tetragonal CdAs2(100)/InSe(0001) [P-6m2] stack
functional: r2SCAN+rVV10
work of separation: 0.25 J/m²
shortest distance across: 2.93 Å
interface dipole: 0.35 eV